Simulation summary

DFT (r2SCAN) gives monoclinic CdCu₂GeTeS₃ [Cm] (remark: signs depend on the cell's orientation) a piezoelectric coefficient d31 of -0.2 pC/N, a piezoelectric coefficient d32 of -2.6 pC/N, a piezoelectric coefficient d33 of 3.3 pC/N and a piezoelectric coefficient d35 of -0.7 pC/N.
DFT (r2SCAN) predicts that Cu2InAlSe2S2 [C2] (remark: signs depend on the cell's orientation) has a piezoelectric coefficient d34 of 3.8 pC/N and a piezoelectric coefficient d36 of -0.6 pC/N.
r²SCAN+rVV10 and r²SCAN predicts that monoclinic PrKSiSe₄ [P2₁] (remark: signs depend on the cell's orientation) has a piezoelectric coefficient d14 of -0.3 pC/N, a piezoelectric coefficient d16 of -2.5 pC/N, a piezoelectric coefficient d21 of 0.1 pC/N, a piezoelectric coefficient d22 of 10.8 pC/N, a piezoelectric coefficient d23 of -4.8 pC/N and a piezoelectric coefficient d25 of -0.5 pC/N.
r²SCAN+U and HSE06 predicts that Ni2FeGeO6 [P1] (remark: signs depend on the cell's orientation) has a piezoelectric coefficient d11 of -2.5 pC/N, a piezoelectric coefficient d12 of 2.5 pC/N, a piezoelectric coefficient d13 of 0.6 pC/N, a piezoelectric coefficient d14 of 0.0 pC/N, a piezoelectric coefficient d15 of 13.3 pC/N and a piezoelectric coefficient d16 of 4.6 pC/N.
DFT (r2SCAN) predicts that orthorhombic LiCs₂PO₄ [Cmc2₁] (remark: signs depend on the cell's orientation) has a piezoelectric coefficient d15 of 0.6 pC/N, a piezoelectric coefficient d24 of 7.4 pC/N, a piezoelectric coefficient d31 of -0.5 pC/N, a piezoelectric coefficient d32 of -0.6 pC/N and a piezoelectric coefficient d33 of -0.4 pC/N.